Calculated properties

| formula | symmetry | system | functional | remark | K_0 [GPa] | measured |
|---|---|---|---|---|---|---|
| Ba₅O₁₀Ru₂ | P6₃/mmc | - | r2SCAN meta-GGA | - | 89 | - |
| Mg₄N₄Ti | Cmcm | - | r2SCAN meta-GGA | - | 138 | - |
| 1T-PtS₂ | - | - | r2SCAN+rVV10 | - | 50 | - |
| Ag₂Nb₄O₁₉Se₄ | P1̄ | - | r2SCAN meta-GGA | - | 64 | - |
| MgO₆TeZn₂ | C2/c | - | r2SCAN meta-GGA | - | 147 | - |
| As₄In₂PbZn | I4̄2m | - | r2SCAN meta-GGA | doubtful: differences from other cells or methods may come from unequal k-meshes, smearings or other settings | 57 | - |
| AgRuZn | P4/nmm | - | r2SCAN meta-GGA | - | 147 | - |
| Ni₂Sc₈Zn | C2/m | - | r2SCAN meta-GGA | - | 66 | - |
| normal spinel Al₂MgO₄ | - | - | r2SCAN meta-GGA | - | 201 | bulk modulus 196.9 GPa (spinel) |
| MgSnPSb | I212121 | - | r2SCAN meta-GGA | - | 49 | - |
| MnO₄Sc₂ | Fd3̄m | - | r2SCAN+U | - | 157 | - |
| Hf2ZrS4Se2 | P3m1 | - | rVV10 | - | 38 | - |
| Ca₂O₆SiZr | P4/mmm | superlattice with a 1 + 1 repeat | rigid-ion Morse (force field) | - | 196 | - |
| Au₂La₃Si₄Zn₂ | Immm | - | r2SCAN meta-GGA | - | 94 | - |
| Bi₂Nb₃Ti₃ | R32 | - | r2SCAN meta-GGA | - | 136 | - |
| Mo₃RuV₂ | I4₁/amd | - | r2SCAN meta-GGA | - | 259 | - |